Calculated properties

| Compound | Space group | System | Theory | Remark | Lowest q = 0 optical phonon frequency ν_opt (minus sign if imaginary) [1/cm] |
|---|---|---|---|---|---|
| MgN₂V | R3̄m | - | GGA-PBEsol | - | 132.8 |
| Mn₃Sn | Fm3̄m | - | GGA-PBEsol | not the ground state | 155.3 |
| Hg₂Mg₂S₃Se | R3m | -3% biaxial strain in the (11-20) plane | r²SCAN | - | 17.86 |
| CoHfRuSc | F4̄3m | - | HSE06 | - | 168.3 |
| Cu2CdSiSTe3 | Cm | - | SevenNet-0 (machine-learned potential) | - | 36.44 |
| Ag₃BaLu₂ | P4/mmm | - | PET-OMat-S (machine-learned potential) | - | 39.28 |
| Ge₂Rh | Fm3̄m | - | PET-OMAD-S (machine-learned potential) | - | 170.7 |